hybrid DFT (HSE06) gives C7H5N in C2/c a theoretical direct band gap of 4.46 eV and a theoretical energy gap including spin-orbit interaction of 4.29 eV.

DFT (r2SCAN) predicts that V3S in I-42m has a ħω_p of 1.93 eV, a √⟨v_F²⟩ of 1.52 ×10⁵ m/s, a bulk resistivity × electron mean free path of 21.6 ×10⁻¹⁶ Ω m², a smallest principal plasma frequency of 1.68 eV, a ħω_p (max) of 2.35 eV and a resistivity scaling figure of merit ρλ for the best axis of 15.5 ×10⁻¹⁶ Ω m².

DFT (r2SCAN) gives niobium arsenide (NbAs) in P$\bar{6}$m2 a linear strain along a (%) per 1% increase in volume of 0.43 and a Δc/c$_{0}$ in percent at a ΔV/V$_{0}$ of 1% of 0.14.

DFT (r2SCAN) gives Y$_{2}$Cu$_{3}$In in Cm an atomic volume of 19.5 Å³ per atom.

r²SCAN+U and HSE06 predicts that Sc$_{2}$VMoO$_{6}$ in R3 has an elastic modulus c$_{15}$ of -13.0 GPa.

DFT (r2SCAN) predicts that CrIrPt$_{2}$ in P4/mmm has an imaginary dielectric function ε$_{2}$ (interband only) at 0.5 eV of 64, an imaginary dielectric function ε$_{2}$ (interband only) at 0.75 eV of 43, an imaginary dielectric function ε$_{2}$ (interband only) at 1 eV of 38, an imaginary dielectric function ε$_{2}$ (interband only) at 1.25 eV of 37, an imaginary dielectric function ε$_{2}$ (interband only) at 1.5 eV of 33 and an imaginary dielectric function ε$_{2}$ (interband only) at 2 eV of 26.

DFT (r2SCAN) predicts that Ca$_{6}$MgAl in I4/mmm has a magnitude of the Al quadrupole coupling constant of 1.55 MHz and a highest nuclear quadrupole resonance frequency of aluminum of 0.464 MHz.

hybrid DFT (HSE06) predicts that the As–vacancy complex (As$_\text{Si}$–Va$_\text{Si}$) in 4H-silicon carbide (remark: As_Si–v_Si(+1) can rearrange into a lower defect; As_Si–v_Si can rearrange into a lower defect; another spin is within 0.1 eV) has a total spin moment for q = +1 of 0 Bohr magnetons.

DFT (r2SCAN) predicts that YFeAl in Amm2 has a minimum Fe–Fe interatomic distance of 2.50 Å, a minimum iron–aluminum bond distance d$_{min}$ of 2.62 Å, a minimum Al–Al interatomic distance of 2.70 Å, a minimum yttrium–aluminum bond distance d$_{min}$ of 3.09 Å and a minimum yttrium–iron bond distance d$_{min}$ of 3.10 Å.

PBEsol+SOC predicts that Si$_{3}$Ge in C2/m (remark: doubtful: it includes the strain energy of another functional's geometry) has a ΔE$_{f}$ of 0.02 eV atom⁻¹.

DFT (r2SCAN) predicts that MoPd$_{2}$Cu in P4/mmm has a N_4d(E$_{F}$) of Mo in states/(eV·Mo atom) of 0.95, a N_4d(E$_{F}$) of Pd in states/(eV·Pd atom) of 0.30 and a N_3d(E$_{F}$) of Cu in states/(eV·Cu atom) of 0.15.

r²SCAN+U gives La2Ni2O5 in P42/m a hole effective mass in the ab plane of 17 m_0.

hybrid DFT (HSE06) predicts that Be$_{2}$GeSiN$_{4}$ in I$\bar{4}$ has a κ$_{L}$ along the highest-κ$_{L}$ direction (BTE, HSE06, 300 K) of 112.39 W/m-K.

r²SCAN shifted to the HSE06 gap gives Li$_{2}$SmGdF$_{8}$ in I$\bar{4}$ (remark: 4f levels left out) a lowest photon energy with direct absorption coefficient α$_{dir}$ ≥ 1 μm⁻¹ of 10.05 eV, a theoretical absorption onset relative to the band gap of 0.02 eV, a lowest photon energy with direct absorption coefficient α$_{dir}$ ≥ 10 μm⁻¹ of 11.61 eV, an absorption coefficient at 589 nm from direct transitions of 0.00 per μm and a limiting efficiency of a 0.5-micrometre-thick solar cell based on the direct absorption spectrum of 0.0 %.

DFT (r2SCAN) gives La$_{4}$Pt$_{2}$Cu$_{5}$ in P2/m a bare conduction-electron plasma energy E$_{p}$ of 3.21 eV, an unscreened plasma energy (minimum over polarisation directions) of 2.85 eV, an energy of the lowest-lying plasmon of 11.40 eV, a plasmonic FOM (−Re ε/Im ε) at 633 nm of 0.28, a solar absorptance of an opaque sample of 42 % and a light transmittance τ$_{v}$ of a 10 nm layer of 33 %.

optB88-vdW predicts that a neutral Sn vacancy (site 1 of 3) in Sn3GeSSe7 in P3m1 (48-atom cell, from the pure elements) (remark: doubtful: it includes the strain energy of another functional's geometry) has a defect formation enthalpy ΔH$_{f}$ of 2.22 eV.

r²SCAN+rVV10 gives Mg$_{2}$HgZn$_{2}$Se$_{5}$ in I$\bar{4}$m2 an average Mg Bader charge of 1.65 e, an average Hg Bader charge of 0.43 e, an average Zn Bader charge of 0.84 e and an average Se Bader charge of -1.08 e.

DFT-PBEsol predicts that Sc$_{3}$CuNi$_{2}$ in P4/mmm has a frequency of the lowest Γ-point optical mode (negative values denote imaginary frequencies) of 93.70 cm^-1, a phonon-induced electrical resistivity parallel to the basal plane at 300 K of 12.25 μΩ·cm, a ρ$_{c}$ (phonon-limited, 300 K) of 17.55 μΩ·cm, an e-ph coupling constant of 0.336 and an average distance an electron travels between collisions at 300 K of 6.357 nm.

DFT (r2SCAN) gives Y$_{3}$PtGa$_{3}$Ge$_{2}$ in P$\bar{6}$2m a small-sphere absorption in water over the 400–700 nm range of 10 μm²/μm³ and a small-sphere absorption in water over the 700–1350 nm range of 4.4 μm²/μm³.

r²SCAN+rVV10 gives the (100) surface of CsSCN in Pnma (ending in S over C (out of CsC), N, Cs (out of CsC) and S) an E$_{surf}$ of 0.36 J m⁻².

DFT (r2SCAN) predicts that Mn22CoC6 in Fm-3m has a local magnetic moment on Co of 1.17 Bohr magnetons.

DFT (r2SCAN) predicts that chalcopyrite cadmium germanium arsenide in I$\bar{4}$2d has a magnetic moment of 0.00 Bohr magnetons per atom.

r²SCAN+rVV10 predicts that C₂H₆AlCl₃Te in Pbcm has a formation energy relative to the convex hull of 75 meV per atom, an E$_{coh}$ per atom of 3.69 eV atom⁻¹, a D$_{calc}$ of 2.33 g/cm3 and a SOC-corrected formation energy of -0.643 eV atom⁻¹.

RPA@PBEsol predicts that MgIrRuCoC in Pmmm (1 + 1 superlattice) (remark: doubtful: it includes the strain energy of another functional's geometry) has a ΔE$_{f}$ of 0.01 eV atom⁻¹.

Boltzmann equation in PET-MAD, on a structure that the potential relaxed and DFT didn't predicts that Ba$_{5}$Ta$_{4}$O$_{15}$ in P$\bar{3}$m1 (temperature: 300) has an off-diagonal share of the lattice thermal conductivity at 300 K in an MLIP-based BTE calculation of 12.51 %, a four-phonon scattering rate normalized to the total rate for heat-carrying phonons at 300 K (BTE with MLP force constants) of 5.2 %, a phonon mean free path at 50% cumulative lattice thermal conductivity at 300 K (BTE, machine-learning potential) of 20.6 nm, an aa component of the lattice thermal conductivity tensor at 300 K (phonon Boltzmann equation, ML interatomic potential) of 4.12 W/m-K, a lattice thermal conductivity along the b axis at 300 K from the Boltzmann transport equation with a machine-learning potential of 4.12 W/m-K and a MLIP-based BTE lattice thermal conductivity along c at 300 K of 2.62 W/m-K.

DFT (r2SCAN) predicts that ZnV$_{2}$Te$_{2}$O$_{10}$ in P$\bar{1}$ (at T = 600 K) has a third-order force as a percentage of the second-order force for classical thermal displacements of 20, a percentage contribution of four-phonon processes to the scattering of heat-carrying phonons of 16 and a coherence contribution to lattice thermal conductivity in percent of 36.

DFT (r2SCAN) predicts that Na$_{2}$AgBiS$_{4}$ in P4/n (P$\bar{4}$-ordered, unlike-pair fraction 33%) has a D$_{calc}$ of 4.402 g/cm3, an average nearest-neighbor distance of 2.537 Å, a unit cell dimension a of 6.986 Å and a unit-cell edge length c of 7.591 Å.

DFT (r2SCAN) predicts that the D023 hafnium trialuminide(101) surface in I4/mmm (Al termination above Al and Hf) has a work function φ of 4.14 eV.

hybrid DFT (HSE06) predicts that the (11$\bar{2}$0) surface plane of tricalcium tungstate (Ca$_{3}$WO$_{6}$) in R$\bar{3}$ (half a plane of O termination above Ca, CaO$_{2}$, 2 O, 2 W, 2 O, CaO$_{2}$, Ca, 2 O and 2 Ca, from the bulk band edges) has a surface ionization potential of 6.65 eV.

r²SCAN shifted to the HSE06 gap gives Na3H5Se4O16 in P-1 a refractive index n (λ → ∞) of 1.61, an ε$_{inf}$ of 2.59, an index of refraction at 589 nm of 1.62, an optical anisotropy Δn in the long-wavelength limit of 0.051, an optical birefringence at 589 nm of 0.052 and a ν$_{d}$ of 56.

hybrid DFT (HSE06) gives MgGeZn$_{2}$O$_{4}$ in Pmm2 a unit cell dimension a of 3.296 Å, a unit-cell edge length b of 6.916 Å, a unit-cell edge length c of 4.736 Å, a D$_{calc}$ of 4.487 g/cm3, an average nearest-neighbor distance of 1.976 Å and an average distance between O and its 4 nearest neighbours of 1.995 Å.

BEEF-vdW gives a neutral Ag vacancy (next to 2 Ag, 5 Al and 5 Zn) in Ag3Zn4Al4 in P-1 (33-atom cell) an average DOS within approximately ±0.4 eV of the Fermi level of 0.318 states/eV per atom.